Computed values

- La4Y3S8 (C2/m): r2SCAN+rVV10 mean Bader effective charge QB of La 1.65 e, mean Bader effective charge QB of Y 1.83 e, mean Bader effective charge QB of S -1.51 e
- triclinic C5H18B9N (P-1): r2SCAN+rVV10 mean Bader effective charge QB of C 0.20 e, mean Bader effective charge QB of H -0.41 e, mean Bader effective charge QB of B 0.87 e, mean Bader effective charge QB of N -1.54 e
- CuTe3 (R-3m): r2SCAN+rVV10 mean Bader effective charge QB of Cu 0.17 e, mean Bader effective charge QB of Te -0.06 e
- monoclinic MgY4Se7 (Cm): r2SCAN+rVV10 mean Bader effective charge QB of Y 1.97 e, mean Bader effective charge QB of Mg 1.69 e, mean Bader effective charge QB of Se -1.36 e
- monoclinic PuLa2Rb2O6 (C2/m): r2SCAN+U mean Bader effective charge QB of Rb 0.84 e, mean Bader effective charge QB of La 2.07 e, mean Bader effective charge QB of Pu 2.36 e, mean Bader effective charge QB of O -1.36 e
- C28H26FeN4O18 (P-1): r2SCAN+rVV10 mean Bader effective charge QB of N -1.38 e, mean Bader effective charge QB of H 0.33 e, mean Bader effective charge QB of Fe 1.80 e, mean Bader effective charge QB of C 0.64 e, mean Bader effective charge QB of O -1.26 e
- In7Sn5Bi (Cm): r²SCAN mean Bader effective charge QB of In 0.09 e, mean Bader effective charge QB of Sn -0.08 e, mean Bader effective charge QB of Bi -0.23 e
- orthorhombic HfGeTe4 (Cmc21): r2SCAN+rVV10 mean Bader effective charge QB of Hf 1.74 e, mean Bader effective charge QB of Ge 0.21 e, mean Bader effective charge QB of Te -0.49 e
- orthorhombic Ir5NpP2 (Immm): r²SCAN mean Bader effective charge QB of Np 1.75 e, mean Bader effective charge QB of Ir -0.39 e, mean Bader effective charge QB of P 0.09 e
- monoclinic Al4Mo3Si2 (C2): r²SCAN mean Bader effective charge QB of Mo -1.20 e, mean Bader effective charge QB of Al 1.35 e, mean Bader effective charge QB of Si -0.90 e
- Ti5Ge3 (P63/mcm): r²SCAN mean Bader effective charge QB of Ti 1.11 e, mean Bader effective charge QB of Ge -1.85 e
- orthorhombic MoMgPoO6 (P21212): r2SCAN+rVV10 mean Bader effective charge QB of Mg 1.77 e, mean Bader effective charge QB of Mo 2.74 e, mean Bader effective charge QB of Po 2.45 e, mean Bader effective charge QB of O -1.16 e
- SrSb (P-62m): r2SCAN+rVV10 mean Bader effective charge QB of Sr 1.41 e, mean Bader effective charge QB of Sb -1.41 e
- calcium sulfite hemihydrate (Ca2(SO3)2·H2O): r²SCAN mean Bader effective charge QB of Ca 1.67 e, mean Bader effective charge QB of H 0.60 e, mean Bader effective charge QB of S 2.64 e, mean Bader effective charge QB of O -1.41 e
- tetragonal Ru5VSc2B2 (P4/mbm): r²SCAN mean Bader effective charge QB of Sc 1.58 e, mean Bader effective charge QB of V 1.06 e, mean Bader effective charge QB of Ru -0.71 e, mean Bader effective charge QB of B -0.34 e
- hexagonal Ni4CaC (P6/mmm): r²SCAN mean Bader effective charge QB of Ca 1.33 e, mean Bader effective charge QB of Ni -0.09 e, mean Bader effective charge QB of C -0.97 e